Calculated properties

Task: estimate the r²SCAN result for Co2MnAl in Fm-3m.
Answer: phonon free energy at 50 K 47 meV atom⁻¹, phonon free energy at 100 K 46 meV atom⁻¹, phonon free energy at 200 K 36 meV atom⁻¹, phonon free energy at 298 K 17 meV atom⁻¹, phonon free energy at 600 K -82 meV atom⁻¹ and phonon free energy at 1000 K -271 meV atom⁻¹

Task: estimate the r²SCAN result for barium tetragermanate-type BaSi4O9 in P321.
Answer: phonon free energy at 50 K 97 meV atom⁻¹, phonon free energy at 100 K 96 meV atom⁻¹, phonon free energy at 200 K 90 meV atom⁻¹, phonon free energy at 298 K 79 meV atom⁻¹, phonon free energy at 600 K 14 meV atom⁻¹ and phonon free energy at 1000 K -123 meV atom⁻¹

Task: estimate the r²SCAN result for Sr3SeO6 in P21/c.
Answer: phonon free energy at 50 K 60 meV atom⁻¹, phonon free energy at 100 K 58 meV atom⁻¹, phonon free energy at 200 K 46 meV atom⁻¹, phonon free energy at 298 K 27 meV atom⁻¹, phonon free energy at 600 K -70 meV atom⁻¹ and phonon free energy at 1000 K -254 meV atom⁻¹